orthorhombic Ho2Ni2Al (Immm) by DFT-r2SCAN => formation enthalpy -0.6 eV per atom
Sc2MgAl (P4/mmm) by DFT-r2SCAN => unscreened Drude ħω_p 4.07 eV, smallest eigenvalue of the unscreened plasma frequency tensor 4.01 eV, lowest plasmon energy 13.19 eV, quasi-static Q_LSPR (−ε_1/ε_2) at 633 nm 0.08, solar absorptance at zero transmittance 45 %, daylight transmittance of a 10 nm film 23 %
tetragonal SrLa2SnN (P4/mmm) by r2SCAN+rVV10 => N(E_F) 0.44 per eV per atom
monoclinic La2SiO5 (C2/c), conduction-band electrons by HSE06 + SOC => max. power factor/τ (T = 300 K) 3.3 ×10¹⁰ W/(m K² s), max. power factor/τ (T = 600 K) 8.1 ×10¹⁰ W/(m K² s), max. power factor/τ (T = 900 K) 11 ×10¹⁰ W/(m K² s)
La3Gd5O12 (I212121) by DFT-r2SCAN => nearest-neighbour Gd–O distance 2.27 angstrom, nearest-neighbour La–O distance 2.38 angstrom
Fe2Se3 (Pmmn) by DFT-r2SCAN => current spin polarization along the optimal direction 0.00 %, max. AM spin splitting 0.00 eV, avg. altermagnetic splitting ΔE_avg 0.000 eV, energy gain of the most stable altermagnetic configuration over the lowest non-altermagnetic one -316.9 meV per magnetic atom
MgAl2S4 (I-4) by DFT-r2SCAN => G 24 GPa, Young's modulus E 61 GPa
orthorhombic Co6Ga5Al (Cmmm), (010) slab, film thickness 12.0 Å by DFT-r2SCAN => workfunction 4.9 eV
hexagonal Ba2CrNbO6 (P63/mmc) by PBEsol+U, on the structure from r2SCAN, of the electrons alone, at long wavelengths => refractive index 2.412, Δn 0.058
γ-LiFeO2 by r2SCAN+U => V_zz(Li) 0.20 ×10²¹ V/m², electric field gradient asymmetry η at the lithium nucleus 0.00, magnitude of e²qQ/h at the Li site 0.193 MHz, highest NQR transition frequency for Li 0.097 MHz, V_zz(Fe) -1.20 ×10²¹ V/m², electric field gradient asymmetry η at the iron nucleus 0.02
rhombohedral Ti3GaAlC2 (R3m) by DFT-r2SCAN => magnetic moment per atom 0.0 Bohr magnetons per atom
orthorhombic PbGa2Se2S2 (Cccm) by r2SCAN+rVV10 => per-atom electron population of the occupied Se(4p) states 4.5, centre of gravity of the occupied Se 4p states with respect to the top of the valence band -1.93 eV, per-atom electron population of the occupied S(3p) states 4.6, centre of gravity of the occupied S 3p states with respect to the top of the valence band -2.13 eV
Cs2SrZn2S4 (C2/m), (010) surface, 8.1 Å film by DFT-r2SCAN => surface ionization potential (IP) 4.3 eV
HgTa2O6 (Pbcn) by DFT-r2SCAN => volume 13 Å³/atom
monoclinic Na3OsO4(OH)2 (P21/m) by DFT-r2SCAN => V_zz(H) 3.76 ×10²¹ V/m², electric field gradient asymmetry η at the hydrogen nucleus 0.05, magnitude of e²qQ/h at the H site 0.260 MHz, highest NQR transition frequency for H 0.198 MHz
BaZnSn2F8 (P-1) by r2SCAN+rVV10 => average electron effective mass 0.98 m₀